1. tetragonal BaSr2In2 (space group P4/mbm, #127): r2SCAN meta-GGA shear modulus 9.5 GPa, Young's modulus 25.0 GPa, Poisson ratio 0.32, density 4.50 g/cm³, hydrostatic bulk modulus 21.9 GPa, universal anisotropy index 3.4
2. monoclinic NaCuO2 (space group C2/m, #12), T/K = 600: r2SCAN meta-GGA lattice thermal conductivity 8.3 W/(m K), isotopically pure lattice thermal conductivity 8.3 W/(m K), lattice thermal conductivity in 100 nm grains 7.0 W/(m K), lattice thermal diffusivity 2.4 mm²/s, isochoric heat capacity 3.39 MJ/(m³ K), heat capacity weighted anharmonic linewidth percent of frequency 4.6
3. monoclinic Ca3Au4Zn7 (space group C2/m, #12): r2SCAN meta-GGA width of hyperbolic range 0.00 eV, mean interband ε2 from 800 to 2500 nm 51
4. weberite-type La3TaO7, missing La atom, position 4a, x/a = 0, y/b = 0, z/c = 0: HSE06 hybrid DFT (remark: By its imaginary polar vibration the perfect crystal would distort at 0 K, and these numbers are for the undistorted form) transition level above valence band (+3/+2) 0.67 eV, transition level below conduction band (+3/+2) 4.33 eV
5. D03 Fe3Ga (space group Fm-3m): optB86b-vdW net moment 1.50 μB per atom
6. tetragonal LaRhPdSn2 (space group P4/nmm, #129): r2SCAN meta-GGA mean Bader charge (La) 1.61 e, mean Bader charge (Rh) -0.83 e, mean Bader charge (Pd) -1.08 e, mean Bader charge (Sn) 0.15 e
7. orthorhombic GaCrS3 (space group Pnma, #62): r2SCAN meta-GGA elastic constant (C11) 54.6 GPa, elastic constant (C12) 20.7 GPa, elastic constant (C13) 36.6 GPa, elastic constant (C22) 131 GPa, elastic constant (C23) 16.8 GPa, elastic constant (C33) 66.3 GPa
8. Fm-3m NaBr(100) on P42/ncm AuI(001): r2SCAN+rVV10 work of separation 0.179 J/m², shortest distance across 3.91 Å, interface dipole 0.0611 eV
9. AuSb2 (space group Pnnm): r2SCAN meta-GGA lowest optical phonon at the zone centre (negative if imaginary) 46.96 cm⁻¹
10. monoclinic Pb2Te3 (space group C2/c, #15): r2SCAN shifted to the HSE06 gap with spin–orbit coupling refractive index at long wavelengths 4.76, electronic permittivity 22.6, refractive index at 589 nm 4.49, birefringence at long wavelengths 0.530, birefringence at 589 nm 0.593, onset of direct absorption at 1 per μm 0.60 eV
11. SrRh2Bi2 (space group P21/m): r2SCAN meta-GGA field gradient Vzz (Sr) -2.33 ×10²¹ V/m², field gradient's asymmetry (Sr) 0.72, quadrupole coupling size (Sr) 17.2 MHz, highest NQR line (Sr) 2.74 MHz
12. antifluorite Be2B (space group Fm-3m, #225): r2SCAN meta-GGA shear modulus 121 GPa, Young's modulus 286 GPa, Poisson ratio 0.18, density 2.01 g/cm³, hydrostatic bulk modulus 148 GPa, universal anisotropy index 0.21 [experiment: shear modulus = 123 GPa (ceramic, ultrasonic velocity), density = 1.89 g/cm³ (cubic), bulk modulus = 124 GPa (298 K, adiabatic)]